{"compound": "LaNi3PdB", "space_group": "P6/mmm", "method": "DFT (r2SCAN)", "La 5d partial density of states at the Fermi level per eV per La atom": 0.51, "La 4f partial density of states at the Fermi level per eV per La atom": 0.048, "Ni 3d partial density of states at the Fermi level per eV per Ni atom": 0.35, "Pd 4d partial density of states at the Fermi level per eV per Pd atom": 0.19, "B 2p partial density of states at the Fermi level per eV per B atom": 0.25}